First-principles data

We ran r²SCAN+D4 on bismuthyl fluoride [Pnma, no. 62] and found that its total spin moment per formula unit is 0.00 μB.
When CuSc2O4 [P-1, no. 2] is calculated with r2SCAN, the total spin moment is 0.00 μB per formula unit.
We ran r²SCAN+rVV10 on Li2TiBr6 [P-31m, no. 162] and found that its total magnetic moment is 0.00 μB per formula unit.
We ran r2SCAN on TiFeSn [Pnma] and found that its total spin moment is 0.00 μB per formula unit.
We ran GAM on Ni2PdO4 [Cmmm, no. 65] (remark: not the ground state) and found that its total spin moment per formula unit is 3.9 μB.
When full-Heusler Ni2TiSn is calculated with r²SCAN0, the magnetic moment is 0.3 μB per formula unit.
We ran r²SCAN+rVV10 on RbKI2 [Fm-3m, no. 225] and found that its magnetic moment is 0.00 μB/formula unit.
We ran optB86b-vdW+SOC on AgMnO2 [C2/m, no. 12] (remark: not the ground state) and found that its total spin moment is 3.98 μB per formula unit.